DFT results

r²SCAN with the coupling to phonons run on Sm₃Rh₃Al in Cmcm, #63 finished: Sommerfeld constant γ from r2SCAN = 11.53 mJ/(mol K²)
r²SCAN with the coupling to phonons run on TaNb₄Cd₅ in Amm2, #38 finished: Sommerfeld constant γ from r2SCAN = 27.12 mJ/(mol K²)